r²SCAN+rVV10 run on Pt₄GeTe₅ (R3̄m, no. 166) finished: computed band gap = 0.0 eV
r2SCAN run on La₂AuAl₇ intermetallic (P4mm, no. 99) finished: computed band gap = 0.0 eV
r²SCAN+rVV10 run on C6H4FeN3O4S (P-1) finished: computed band gap = 1.6 eV
r²SCAN+rVV10 run on strontium lanthanum gold telluride (SrLaAuTe₃) (Pnma, no. 62) finished: computed band gap = 1.1 eV
r2SCAN run on Tb₅O₄(SeO₃)₂Cl₃ (C2/m, no. 12) (remark: 4f levels left out) finished: computed band gap = 4.3 eV
HSE06 run on Na₂Fe(SO₄)₂·2H₂O (P2₁/c, no. 14) finished: computed band gap = 4.3 eV
HSE06 run on C₈H₈FNO (Cc, no. 9) finished: computed band gap = 4.0 eV
HSE06 run on orthorhombic dimolybdenum carbide finished: computed band gap = 0.0 eV; vs expt.: band gap = 0 eV (alpha-Mo2C, orthorhombic, a metal, no gap)
HSE06 run on barium silver selenide (BaAg₂Se₂) (I4₁/amd, no. 141) finished: computed band gap = 2.8 eV
HSE06 run on TlBa7V16O40(SeO3)8 (Pm) finished: computed band gap = 2.0 eV
HSE06 run on SrB₂O₂(OH)₄ (C2/c, no. 15) finished: computed band gap = 7.2 eV
TPSSh run on AuNCO (Cmcm, no. 63) finished: computed band gap = 1.8 eV
HSE06 run on RaCO3 (Pnma) finished: computed band gap = 6.2 eV
PBEsol run on barium lanthanum zirconium oxide (BaLaZr₂O₅) (P4/mmm, no. 123) finished: computed band gap = 0.0 eV
PBE0 run on NaAlAsH (P63mc), at 6 GPa finished: computed band gap = 3.4 eV
HSEsol run on Cu₂AlBSe₄ (I4̄, no. 82), -3% [001] uniaxial strain finished: computed band gap = 2.4 eV
HSE06 run on scandium aluminum nitride (Sc₆AlN₇) (Immm, no. 71) finished: computed band gap = 1.1 eV
HSE06 run on C₈H₂₀Br₄N₂Pb (P2₁/c, no. 14) finished: computed band gap = 3.3 eV
r2SCAN run on RuCuZn intermetallic (P4/nmm, no. 129), with the lattice vectors of RuCuAl finished: computed band gap = 0.0 eV
HSE06 run on t-CPPD (Ca₂P₂O₇·2H₂O) finished: computed band gap = 7.0 eV
r2SCAN run on calcium potassium selenide (CaK₂Se₂) (P3̄m1, no. 164) finished: computed band gap = 2.6 eV
HSE06 run on Mo3N2 (C2/m) finished: computed band gap = 0.0 eV
r²SCAN+SOC run on Ca₂LaYAl₄Si₄ (C2/m, no. 12) finished: computed band gap = 0.0 eV
PBEsol run on samarium gold oxide (SmAuO₃) (Pm3̄m, no. 221), with the lattice vectors of SmCuO₃ finished: computed band gap = 0.0 eV